Within r2SCAN, AlC4Ti3 (1 0 0) in Pm-3m is found to have a H2O adsorption energy ΔE_ads in the molecular state from r2SCAN of -0.70 eV.